Calculated properties

When Ba2 F2 Hg1 Te2 (P-4m2, #115) is calculated with r2SCAN+rVV10, the electron density-of-states effective mass is 0.32 m_e, the conduction-band effective DOS at 300 K is 4.5e+18 cm^-3, the energy separation to the next conduction band is 1.25 eV, the hole effective mass is 0.86 m_e, the mdh* is 2.8 m_e and the effective density of states for holes at T = 300 K is 1.2e+20 cm^-3.
We ran r²SCAN on Ba3SiO5 (I4/mcm) and found that its energy above the hull (EAH) is 0.0 meV per atom, its E_coh is 5.93 eV per atom and its density is 5.75 g/cm³.
When B1 O6 V3 (Pnma, #62) is calculated with r2SCAN+U, the electron density-of-states effective mass is 8.3 m_e, the conduction-band effective DOS at 300 K is 6e+20 cm^-3, the energy offset of the next same-spin conduction band is 0.00 eV, the energy of the opposite-spin conduction band minimum above the CBM is 1.40 eV, the hole effective mass is 4.3 m_e and the mdh* is 3.9 m_e.
We ran r²SCAN on In1 Mn2 Ti3 (P4/mmm, #123) and found that its spectral reflectance R(λ) at 450 nm is 61 %, its spectral reflectance R(λ) at 550 nm is 60 %, its spectral reflectance R(λ) at 633 nm is 57 % and its spectral reflectance R(λ) at 650 nm is 57 %.
We ran r²SCAN on Al1 B12 La3 Mn3 Si4 Sr1 (P1, #1) and found that its shear modulus G is 94 GPa and its elastic modulus is 224 GPa.
When ScWCr (Imma) is calculated with r²SCAN, the Fermi-level DOS projected onto Sc 3d orbitals (per eV per Sc atom) is 1.01, the Fermi-level DOS projected onto W 5d orbitals (per eV per W atom) is 0.72 and the Fermi-level DOS projected onto Cr 3d orbitals (per eV per Cr atom) is 0.83.
We ran HSE06+D3(BJ) on Cd1 S3 Sn1 (R-3, #148) and found that its lowest optical-branch frequency at the BZ center (negative for an imaginary mode) is 46.86 1/cm.
We ran r²SCAN on Ba1 P3 Pt2 (P21/c, #14) and found that its B/G is 2.69, its speed of longitudinal sound waves is 4.35 km/s, its shear-wave speed cs is 2.17 km/s, its average acoustic velocity is 2.43 km/s, its Debye characteristic temperature is 256 K and its lower limit of lattice thermal conductivity is 0.60 W/(m·K).
When As1 Rh1 Se1 (Pca21, #29) is calculated with r²SCAN, the principal component of the electric field gradient at the selenium site is 14.4 ×10²¹ V/m² and the Se quadrupolar asymmetry parameter ηQ is 0.05.
When Al2 Ir1 Sc1 (Cmcm, #63) is calculated with r²SCAN, the CIELAB lightness L* is 78, the a* value is 1, the CIELAB b* is 7 and the CIE 1976 a,b chroma is 7.
When Au1 F8 H2 Rb1 (C2/m, #12) is calculated with r2SCAN+rVV10, the average Rb Bader charge is 0.94 e, the average Au Bader charge is 2.21 e, the average H Bader charge is 0.75 e and the average F Bader charge is -0.58 e.
We ran MACE-MPA-0 (machine-learned potential) on Cu1 Ga1 Te4 Zn2 (I-42m, #121) and found that its mean atomic volume is 29.2 A^3/atom.
When Ga1 O5 V2 (P-1, #2) is calculated with r²SCAN, the energy above the hull (EAH) is 11 meV per atom, the E_coh is 5.78 eV per atom and the density is 5.13 g/cm³.
We ran r2SCAN+rVV10 on Rb2Na2TeSe (P4mm) and found that its hole effective mass in the ab plane is 1.1 m_e and its mh* (∥ c) is 20 m_e.
When I41/a BaMoO4(101) with a P42/mnm MgF2(101) overlayer is calculated with r2SCAN+rVV10 with HSE06 band edges, the ΔEv (MgF2 relative to BaMoO4) is -1.59 eV and the ΔEc (MgF2 relative to BaMoO4) is 2.52 eV.
We ran r2SCAN+U on Rb2TlFeO4 (I-4) and found that its average electron effective mass is 0.67 m_e.
We ran r2SCAN+SOC on a (100) slab of Al1 Ru3 Sc2 (Cmmm, #65) (8.7 Å slab) and found that its WF is 4.27 eV.
When Eu2Co(SO4)2(TeO3)2 (P-1) is calculated with r2SCAN+U, the density is 5.12 g/cm³.
When P4/nmm LiOH(001) on I4mm BaSrTi2O6(110) [perovskite (100)] is calculated with r2SCAN+rVV10, the W_sep is 0.665 J m⁻², the minimum atom–atom distance between film and substrate is 1.55 Å and the interface dipole is -2.35 eV.
When Cu3TaTe2S2 (Cmm2) is calculated with r²SCAN, the bulk modulus B is 39 GPa.
When GaWMoO6 (Pc) is calculated with r2SCAN+U, the vibrational free energy at 50 K is 71 meV per atom, the vibrational free energy at 100 K is 70 meV per atom, the vibrational free energy at 200 K is 63 meV per atom, the vibrational free energy at 298 K is 48 meV per atom, the vibrational free energy at 600 K is -31 meV per atom and the vibrational free energy at 1000 K is -190 meV per atom.
We ran r2SCAN+U on Au1 Cu1 F5 (P-1, #2) and found that its density is 6.16 g/cm³ and its ΔE vs. competing phases is 2 meV per atom.
We ran r²SCAN on Pt2 Sn1 Y1 (P21/m, #11) and found that its mean atomic volume is 20.2 A^3/atom.
When Sn-site Al (AlSn) in alpha-BaSn(PO4)2 is calculated with r2SCAN with HSE06 band edges (remark: further charges may be stable), the no-phonon line energy for electron trapping by the defect in charge state 0 is 4.16 eV, the Franck–Condon relaxation energy on electron trapping by the 0 charge state is 1.78 eV, the ⟨ħω⟩ (e⁻ capture, initial q = 0) is 84 meV, the lower limit on the Huang–Rhys factor for electron capture by a center of charge 0 is 21.1, the classical electron capture barrier ΔEb (initial charge 0) is 0.79 eV and the free-to-bound emission peak (radiative electron capture, initial q = 0) is 2.38 eV.